Computed values

r²SCAN+U gives Ba<sub>2</sub>NiTcO<sub>6</sub> (R-3m) a hole effective mass m<sub>h</sub>* in the (001) plane of 10 mₑ and an effective hole mass along the crystallographic c axis of 7.5 mₑ.

DFT-r2SCAN predicts that strontium titanate (SrTiO<sub>3</sub>) (P6<sub>3</sub>/mmc) has a hole effective mass m<sub>h</sub>* in the (001) plane of 1.3 mₑ and an effective hole mass along the crystallographic c axis of 3.9 mₑ.